Calculated properties

Task: estimate the r2SCAN0 result for defect stannite HgIn2Te4.
Answer: unit-cell volume (Z = 2) 496.7 Å³

Q: What does HSE06 give for Cr2MoSi (Ama2, #40)?
A: The unit-cell volume (Z = 4) is 195.5 Å³ and the volume per atom is 12.22 Å³.

Task: estimate the PET-OMAD-S+D3(BJ) (machine-learned potential) result for CuGaCl4 (P2/m, #10).
Answer: unit-cell volume 117.0 Å³ and number of formula units Z 1

Task: estimate the OFR2 result for InGaAl2N4 (P-42m, #111).
Answer: unit-cell volume 94.81 Å³, number of formula units Z 1 and volume per atom 11.85 Å³

Task: estimate the r²SCAN result for Hf3NiSb7 (Pnma).
Answer: unit-cell volume (44 atoms) 991.3 Å³

Task: estimate the r²SCAN result for LiVOsSi (F-43m, #216).
Answer: unit-cell volume (Z = 4) 199.8 Å³ and volume per atom 12.49 Å³

Task: estimate the rev-vdW-DF2 result for Bi3SbAs4Se4 (Cm, #8).
Answer: unit-cell volume 661.6 Å³, number of atoms in the cell 24 and volume per atom 27.57 Å³

Q: What does PBEsol give for SrAg5 (F-43m)?
A: The unit-cell volume (24 atoms) is 481.3 Å³.

Task: estimate the r2SCAN+rVV10 result for Na2ZrCl6 (R-3, #148).
Answer: unit-cell volume (hexagonal axes) 685.0 Å³ and number of formula units Z 3

Task: estimate the HSE06 result for Al3N2As (I-4m2, #119).
Answer: unit-cell volume 163.3 Å³ and number of formula units Z 2

Q: What does MACE-MPA-0 (machine-learned potential) give for TiAgCuW (P4mm, #99)?
A: The unit-cell volume is 62.35 Å³ and the number of atoms in the cell is 4.

Task: estimate the r2SCAN+rVV10 result for CsScO2 (Cmce, #64).
Answer: unit-cell volume 692.5 Å³, number of formula units Z 8 and volume per atom 21.64 Å³

Task: estimate the TM result for MgFeCu2N (P4/mmm, #123).
Answer: unit-cell volume 58.83 Å³ and number of formula units Z 1

Q: What does r2SCAN+rVV10 give for Sr3AsP2 (P-62m, #189)?
A: The unit-cell volume (Z = 2) is 348.0 Å³.

Task: estimate the LDA result for quartz (SiO2) (P3_221, #154).
Answer: unit-cell volume 104.5 Å³, number of formula units Z 3 and volume per atom 11.61 Å³

Task: estimate the HSE06 result for SrRhSn (P4/nmm, #129).
Answer: unit-cell volume 154.6 Å³ and number of formula units Z 2

Q: What does SevenNet-l3i5 (machine-learned potential) give for C49 TiSi2 (Cmcm)?
A: The unit-cell volume is 171.7 Å³, the number of atoms in the cell is 12 and the volume per atom is 14.31 Å³.

Q: What does PBEsol give for HfZrSiGeO8 (I-4m2, #119)?
A: The unit-cell volume is 269.3 Å³ and the number of formula units Z is 2.

Q: What does HSE06 give for AlZr4InC2 (P-6m2, #187)?
A: The unit-cell volume is 141.9 Å³ and the number of formula units Z is 1.

Task: estimate the PBEsol result for CoRh2Se2S2 (Imma).
Answer: unit-cell volume 465.4 Å³ and number of atoms in the cell 28

Q: What does r²SCAN give for K3Hf6N8 (P-31m, #162)?
A: The unit-cell volume is 251.6 Å³ and the number of formula units Z is 1.

Task: estimate the TM result for VAu (P4/nmm, #129).
Answer: unit-cell volume (4 atoms) 60.95 Å³ and volume per atom 15.24 Å³

Q: What does r²SCAN give for Li3WRh4 (I4/mmm)?
A: The unit-cell volume (16 atoms) is 204.5 Å³.

Task: estimate the r2SCAN+D3(BJ) result for LiSc (P4/mmm, #123) (remark: doubtful: it relaxed to a cell whose proportions differ from the given one's by over 8%).
Answer: unit-cell volume (8 atoms) 174.2 Å³

Q: What does PBEsol give for GaSc4N5 (R-3m)?
A: The unit-cell volume (hexagonal axes) is 325.0 Å³ and the number of formula units Z is 3.

Q: What does r²SCAN give for Mo2GaC (P-6m2)?
A: The unit-cell volume is 52.10 Å³ and the number of formula units Z is 1.

Task: estimate the SevenNet-l3i5+D3(BJ) (machine-learned potential) result for In2GeSiO7 (Cm, #8).
Answer: unit-cell volume 278.8 Å³ and number of formula units Z 2

Task: estimate the rigid-ion Morse (force field) result for Ca2TiSnO6 (Fm-3m, #225).
Answer: unit-cell volume (Z = 4) 485.4 Å³

Task: estimate the r²SCAN result for NaLuHg2O4 (Pmma, #51).
Answer: unit-cell volume (16 atoms) 261.9 Å³ and volume per atom 16.37 Å³

Task: estimate the r²SCAN result for Lu2NiPd (R-3m, #166).
Answer: unit-cell volume (hexagonal axes) 451.2 Å³ and number of formula units Z 6

Task: estimate the r2SCAN+rVV10 result for LaHf2NbO8 (I-4, #82).
Answer: unit-cell volume (24 atoms) 294.1 Å³ and volume per atom 12.26 Å³

Q: What does PBEsol give for Pt2Mo-type VNi2 (Immm, #71)?
A: The unit-cell volume is 65.93 Å³ and the number of atoms in the cell is 6.